Simulation summary

At the r²SCAN level, orthorhombic intermetallic La2AgZn3 (Fmmm) shows a product of resistivity and electron mean free path along the least favourable axis of 19.0 ×10⁻¹⁶ Ω m².
According to r²SCAN, Ta3Mo2Pd (P4/mmm) has a product of resistivity and electron mean free path along the least favourable axis of 11.7 ×10⁻¹⁶ Ω m².
At the r²SCAN level, orthorhombic Al3Ir2NiZrSc2 (Amm2) shows a product of resistivity and electron mean free path along the least favourable axis of 28.6 ×10⁻¹⁶ Ω m².
According to r²SCAN, tetragonal scandium cobalt germanide (ScCo2Ge2) (I4/mmm) has a product of resistivity and electron mean free path along the least favourable axis of 20.6 ×10⁻¹⁶ Ω m².
At the r²SCAN level, VPd2 (Immm) shows a product of resistivity and electron mean free path along the least favourable axis of 16.2 ×10⁻¹⁶ Ω m².
At the r²SCAN level, CsPtSn2 (Cmcm) shows a product of resistivity and electron mean free path along the least favourable axis of 76.4 ×10⁻¹⁶ Ω m².
According to r²SCAN, orthorhombic intermetallic Co2NiGa8 (Cmmm) has a product of resistivity and electron mean free path along the least favourable axis of 23.7 ×10⁻¹⁶ Ω m².
According to r²SCAN, tetragonal intermetallic MgMo4Rh5 (P4/mmm) has a product of resistivity and electron mean free path along the least favourable axis of 14.3 ×10⁻¹⁶ Ω m².
At the r²SCAN level, orthorhombic intermetallic Sr3ZnAl4 (Pmmn) shows a product of resistivity and electron mean free path along the least favourable axis of 119 ×10⁻¹⁶ Ω m².
According to r²SCAN, rhombohedral intermetallic BaAg2Zn (R3m) has a product of resistivity and electron mean free path along the least favourable axis of 30.9 ×10⁻¹⁶ Ω m².
At the r²SCAN level, Ba2ZnGa3Sn4 (P-4m2) shows a product of resistivity and electron mean free path along the least favourable axis of 142 ×10⁻¹⁶ Ω m².
At the r2SCAN+rVV10 level, orthorhombic intermetallic LaMgBi3 (Pbcm) shows a product of resistivity and electron mean free path along the least favourable axis of 77.6 ×10⁻¹⁶ Ω m².
According to r²SCAN, orthorhombic intermetallic NiRu2Al3 (Cmmm) has a product of resistivity and electron mean free path along the least favourable axis of 20.5 ×10⁻¹⁶ Ω m².
At the r²SCAN level, Sr2RhIr2 (Immm) shows a product of resistivity and electron mean free path along the least favourable axis of 168 ×10⁻¹⁶ Ω m².
At the r²SCAN level, hexagonal neptunium platinum boride (NpPt6B2) (P6/mmm) shows a product of resistivity and electron mean free path along the least favourable axis of 17.2 ×10⁻¹⁶ Ω m².
According to r²SCAN, tetragonal intermetallic HfZr2Pt2 (P4/mbm) has a product of resistivity and electron mean free path along the least favourable axis of 23.0 ×10⁻¹⁶ Ω m².